r²SCAN predicts that pyrite-type CuSe2 has a magnetic moment of 0.00 μB/formula unit.

r2SCAN+rVV10 predicts that FeS in P-62m has a net magnetic moment of 0.00 μB per formula unit.

r²SCAN gives Cr2Sb2Al2O9 in Pbam a total spin moment per formula unit of 0.00 μB.

r2SCAN+rVV10 gives BaGa2SnS6 in P1 a magnetic moment of 0.00 μB/formula unit.

r²SCAN gives Sc5Al2Te2 in Cmce a net moment per formula unit of 1.69 μB.

r2SCAN+rVV10 predicts that Eu2PO3N in C2/m has a total magnetic moment of 14.0 μB per formula unit.

r2SCAN+rVV10 gives Zr4Cd2N in Fd-3m a total spin moment per formula unit of 0.00 μB.

r2SCAN+rVV10 predicts that Sn2SiO4 in P2 has a net moment per formula unit of 0.00 μB.